{"formula": "A15 V3Au", "xc": "DFT-r2SCAN", "shear modulus [GPa]": 81}
{"formula": "Li2MgB4H", "sg": "R-3m, No. 166", "xc": "DFT-r2SCAN", "energy of formation [eV per atom]": -0.17}
{"formula": "K6B2AsP3", "sg": "P1, No. 1", "xc": "DFT-HSE06", "theoretical band gap [eV]": 2.31}
{"formula": "CdS(100) [F-43m]/MgGeAs2(001) [I-42d] junction", "xc": "DFT-HSE06", "remark": "not checked against measurements", "valence offset (film less substrate) [eV]": -0.96, "conduction offset (film less substrate) [eV]": -0.38}